Simulation summary

AMSET without the carriers' screening of phonons (r2SCAN's bands fitted to HSE06's, with spin-orbit coupling) predicts that hexagonal Ba$_3$GaN$_3$ in P6$_3$/m (temperature: 900, bands: hse06, carriers: electrons, doping: 19) has an AMSET-predicted Seebeck coefficient α at 900 K for 10¹⁹ cm⁻³ electron doping of -287 μV/K, a peak n-type thermoelectric power factor S²σ at 900 K from AMSET of 3.0 μW/(cm K²), a maximum n-type power factor along the best axis at 900 K (AMSET) of 3.7 μW/(cm K²), an AMSET n-type PF_best/PF_worst at 900 K and the optimal doping for the best axis of 2.0 and a maximum figure of merit zT under electron doping at 900 K using an assumed lattice thermal conductivity of 0.23.